Simulation summary

Crystal, Space group, System, Functional, Remark, Result
Mg2Pd2GeTe(1 0 0) surface, P-4m2, -, r²SCAN+rVV10, -, surface energy 0.99 J/m²
La3ScO6, P2_1/c, -, hybrid DFT (HSE06), -, volume 15.2 Å³ per atom
Ca2MgCu4, I4/mcm, -, DFT (r2SCAN), -, "electrons per atom (filled shells, Cu 3d) 9.8; band centre from the Fermi level (filled shells, Cu 3d) -3.06 eV"
Hf(HPO3)2, P-3m1, -, r²SCAN+rVV10 shifted to the HSE06 gap, -, refractive index at long wavelengths 1.68; electronic permittivity 2.84; refractive index at 589 nm 1.70; birefringence at long wavelengths 0.058; birefringence at 589 nm 0.060; Abbe number 57
V2O3(SeO4)2, C2/c, -, DFT (r2SCAN), -, elastic constant (C44) 26.0 GPa; elastic constant (C55) 35.5 GPa; elastic constant (C66) 29.4 GPa; elastic constant (C15) 3.8 GPa; elastic constant (C25) -8.5 GPa; elastic constant (C35) -11.5 GPa
Na2PdP2O7, C2/c, -, DFT (r2SCAN), -, "rms displacement at 298 K (Na, a) 0.133 Å; rms displacement at 298 K (Na, b) 0.110 Å; rms displacement at 298 K (Na, c) 0.115 Å; rms displacement at 298 K (Pd, a) 0.090 Å; rms displacement at 298 K (Pd, b) 0.097 Å; rms displacement at 298 K (Pd, c) 0.096 Å"
cubic Laves phase TiCo2, -, under +3.6% shear between [001] and [110], DFT (PBEsol), without LO-TO splitting, highest zone-center phonon frequency 397 cm⁻¹
CoFeS4, P2_1/c, -, DFT (r2SCAN), -, elastic constant (C46) -2.1 GPa
MAX-phase Zr2InN, -, +1.6% (0001) biaxial strain, r²SCAN+rVV10, doubtful, energy relative to the unstrained cell 6.558 meV/atom
CoPt3Fe4, C2/m, -, SevenNet-l3i5 (machine-learned potential), -, bulk modulus 203 GPa
Sr4MnRuO8, Cmmm, -, r²SCAN+U, -, formation energy -2.60 eV per atom
SrZn7O8, P3m1, on the lattice of CaZn7O8, DFT (r2SCAN), -, mean distance to the nearest neighbour 1.974 Å; mean distance from the Sr site to its 4 nearest neighbours 2.303 Å
Ca2Y, Cmcm, -, DFT (r2SCAN), -, shear modulus 13.6 GPa; Young's modulus 34.2 GPa; Poisson ratio 0.26; density 2.41 g/cm³; hydrostatic bulk modulus 23.6 GPa; universal anisotropy index 0.41
Ca2LaSc, P4mm, -, DFT (r2SCAN), -, field gradient Vzz (La) -2.94 ×10²¹ V/m²; field gradient's asymmetry (La) 0.00; quadrupole coupling size (La) 14.6 MHz; highest NQR line (La) 3.14 MHz; field gradient Vzz (Sc) 2.87 ×10²¹ V/m²; field gradient's asymmetry (Sc) 0.00
MgLuCu3Ag, R3m, constrained to the MgScCu3Ag lattice, DFT (r2SCAN), -, lowest optical phonon at the zone centre (negative if imaginary) 88.43 cm⁻¹
SrCaZr8(PO4)12, P-1, -, DFT (r2SCAN), -, electron mass (at 18° from the normal to the ac plane) 9.2 m_e; electron mass (at 7° from a) 31 m_e
Ba2IrO6, P63mc, -, DFT (r2SCAN), -, log moment slope with log volume 0.04; hydrostatic bulk modulus 75.1 GPa
DyFeGe2O7, C2/m, -, hybrid DFT (HSE06), 4f moments left out, sizes of the largest moments within atomic spheres (Fe) 4.05 μB
ScMg3Co8, P3m1, -, DFT (r2SCAN), -, net magnetic moment 1.01 μB per atom
NiPtSi2, P4mm, -, DFT (r2SCAN), -, interband ε2 (3 eV) 18; interband ε2 (5 eV) 12
K2Na2GeO4, C2/m, on the lattice of K2Na2SnO4, DD-r²SCANH, -, computed smallest direct gap 3.406 eV
PdTe(11-20) surface, R3m, "outermost layer Te, subsurface Pd", DFT (r2SCAN), -, tensile surface stress averaged over directions 0.9 N/m
P63/mmc La(0001) on P42/mnm TaO2(100), -, -, r²SCAN+rVV10, -, work of separation 2.08 J/m²; shortest distance across 2.35 Å; contact potential -1.22 eV
Sc3Ga5O12, Ia-3d, "Sc-on-Ga antisite, 16a site (0, 0, 0), most favorable growth conditions for the defect", r²SCAN with HSE06 band edges, further charges may be stable, formation energy with Fermi level in mid gap 0.43 eV